Computed values

Sr6ScGa(BO3)6 (space group R-3) by hybrid DFT (HSE06) => magnetic moment 0.00 μB/formula unit
ScRhPt6 (space group P4/mmm) by DFT (r2SCAN) => magnetic moment 2.29 μB/formula unit
ZrTa2Tl (space group P4/nmm) by DFT (r2SCAN) => magnetic moment 0.00 μB/formula unit
CsBa7Ni9Ru3Zn4GeAs15 (space group Pmm2) by DFT (r2SCAN) => magnetic moment 0.62 μB/formula unit
Ta4VFe5 (space group P4/mmm) by WC (remark: doubtful; another spin order may be lower) => magnetic moment 4.65 μB/formula unit
Ni3PtAu4 (space group R-3m) by DFT (r2SCAN) (remark: another spin order may be lower) => magnetic moment 2.51 μB/formula unit
LuCrO4 (space group I41/amd) by hybrid DFT (HSE06) => magnetic moment 0.00 μB/formula unit
YBC (space group Cmcm) by DFT (r2SCAN) => magnetic moment 0.00 μB/formula unit
Y4BiS2 (space group Cmcm) by r2SCAN+rVV10 => magnetic moment 0.00 μB/formula unit
LiSrP (space group P6_3/mmc) by HSEsol => magnetic moment 0.00 μB/formula unit
Zn3InAl5Se12 (space group C2) by r2SCAN+rVV10 => magnetic moment 0.00 μB/formula unit
YHf2N3 (space group P-3m1) by DFT (PBEsol) => magnetic moment 0.00 μB/formula unit